First-principles data

AgZn$_{2}$GaAl in P2$_{1}$/m | r2SCAN meta-GGA | ΔE$_{hull}$ 79 meV/atom | cohesive energy (E$_{coh}$) 2.40 eV/atom | total DOS at the Fermi energy 0.25 per eV per atom | γ$_{bare}$ 2.90 mJ/(mol K²) | mass per unit volume 6.57 g/cc
Ti$_{3}$Ni$_{2}$Pd$_{3}$ in Immm | r2SCAN meta-GGA | ΔE$_{hull}$ 61 meV/atom | cohesive energy (E$_{coh}$) 4.95 eV/atom | total DOS at the Fermi energy 0.71 per eV per atom | γ$_{bare}$ 13.44 mJ/(mol K²) | mass per unit volume 8.56 g/cc
Ce$_{4}$N$_{2}$S$_{3}$ in C2/m | r2SCAN meta-GGA | ΔE$_{hull}$ 0.0 meV/atom | cohesive energy (E$_{coh}$) 5.98 eV/atom | total DOS at the Fermi energy 0.65 per eV per atom | γ$_{bare}$ 13.86 mJ/(mol K²) | mass per unit volume 5.31 g/cc
La4CoAu2 in C2/m | r2SCAN meta-GGA | ΔE$_{hull}$ 61 meV/atom | cohesive energy (E$_{coh}$) 4.39 eV/atom | total DOS at the Fermi energy 0.89 per eV per atom | γ$_{bare}$ 14.77 mJ/(mol K²) | mass per unit volume 8.28 g/cc | formation energy per atom including spin-orbit coupling -0.498 eV/atom